DFT results

r²SCAN predicts that a dilute Fe solute in ZrRh [Pnma] (remark: it replaces Rh) has a heat of solution at saturation of 0.71 eV, a change of volume of -2.1 Å³ per solute atom and a solute moment of 2.0 μB.